With r2SCAN, we obtain for AlInTiHf [P4mm, #99] a Ti spin moment magnitude (with SOC) of 0.35 Bohr magnetons and a spin contribution to the total magnetic moment with SOC of 0.48 μB per formula unit. With r2SCAN, we obtain for the (-121) Al2Ge2O7 surface [P-1, #2] a surface energy per unit area of 1.17 J m-2.